When HfTiF6 (hafnium titanium fluoride) (#166) is calculated with r2SCAN+U, the heat capacity Cv at 50 K is 47.2 J/(mol K), the heat capacity Cv at 100 K is 96.8 J/(mol K), the heat capacity Cv at 200 K is 147.2 J/(mol K), the heat capacity Cv at 298 K is 169.6 J/(mol K), the heat capacity Cv at 600 K is 190.4 J/(mol K) and the heat capacity Cv at 1000 K is 196.0 J/(mol K). When K2LiCoH6 (potassium lithium cobalt hydride) (#164) is calculated with r2SCAN, the heat capacity Cv at 50 K is 33 J/(mol K), the heat capacity Cv at 100 K is 63 J/(mol K), the heat capacity Cv at 200 K is 97 J/(mol K), the heat capacity Cv at 298 K is 125 J/(mol K), the heat capacity Cv at 600 K is 185 J/(mol K) and the heat capacity Cv at 1000 K is 219 J/(mol K). We ran r2SCAN on LiTaTeO6 (#146) and found that its heat capacity Cv at 50 K is 16.2 J/(mol K), its heat capacity Cv at 100 K is 57.6 J/(mol K), its heat capacity Cv at 200 K is 126.0 J/(mol K), its heat capacity Cv at 298 K is 162.9 J/(mol K), its heat capacity Cv at 600 K is 204.3 J/(mol K) and its heat capacity Cv at 1000 K is 216.9 J/(mol K). We ran r2SCAN+U on GdTi2O5 (gadolinium titanium oxide) (#55) and found that its heat capacity Cv at 50 K is 20.8 J/(mol K), its heat capacity Cv at 100 K is 60.0 J/(mol K), its heat capacity Cv at 200 K is 120.0 J/(mol K), its heat capacity Cv at 298 K is 152.8 J/(mol K), its heat capacity Cv at 600 K is 184.8 J/(mol K) and its heat capacity Cv at 1000 K is 194.4 J/(mol K). We ran r2SCAN on InPO4·2H2O (#14) and found that its heat capacity Cv at 50 K is 26 J/(mol K), its heat capacity Cv at 100 K is 66 J/(mol K), its heat capacity Cv at 200 K is 122 J/(mol K), its heat capacity Cv at 298 K is 162 J/(mol K), its heat capacity Cv at 600 K is 222 J/(mol K) and its heat capacity Cv at 1000 K is 253 J/(mol K). We ran r2SCAN+rVV10 on Hg3Se2Cl2 (#199) and found that its heat capacity Cv at 50 K is 91.0 J/(mol K), its heat capacity Cv at 100 K is 137.9 J/(mol K), its heat capacity Cv at 200 K is 163.1 J/(mol K), its heat capacity Cv at 298 K is 169.4 J/(mol K), its heat capacity Cv at 600 K is 172.9 J/(mol K) and its heat capacity Cv at 1000 K is 174.3 J/(mol K). When Eu2FeH6 (europium iron hydride) (#225) is calculated with r2SCAN, the heat capacity Cv at 50 K is 33.3 J/(mol K), the heat capacity Cv at 100 K is 57.6 J/(mol K), the heat capacity Cv at 200 K is 80.1 J/(mol K), the heat capacity Cv at 298 K is 105.3 J/(mol K), the heat capacity Cv at 600 K is 163.8 J/(mol K) and the heat capacity Cv at 1000 K is 196.2 J/(mol K). We ran r2SCAN+rVV10 on MnPS3 (#162) and found that its heat capacity Cv at 50 K is 24.0 J/(mol K), its heat capacity Cv at 100 K is 58.5 J/(mol K), its heat capacity Cv at 200 K is 92.5 J/(mol K), its heat capacity Cv at 298 K is 106.5 J/(mol K), its heat capacity Cv at 600 K is 119.5 J/(mol K) and its heat capacity Cv at 1000 K is 122.5 J/(mol K).